Computed values

With HSE06, we obtain for a sheet of InS an electron affinity (EA) of 4.2 eV. With r2SCAN, we obtain for Dy2TiO5 (space group Pnma) an elastic constant C44 of 103 GPa, an elastic constant C55 of 61.0 GPa and an elastic constant C66 of 74.0 GPa. With r2SCAN+rVV10 and r2SCAN, we obtain for InGeSe₃ (space group P-31m) a band center of the strongest IR absorption of 283 cm^-1, an integrated intensity of the strongest infrared absorption band of 315 km/mol, an IR intensity summed over all modes of 929 km/mol and a highest polar LO phonon frequency of 297 cm^-1. Calculations on TaTi₂S₅Se (space group P3m1) (external pressure of 6 GPa) with rVV10 yield a minimum optical phonon frequency ω_min at the Γ point (imaginary modes negative) of 41.91 cm^-1.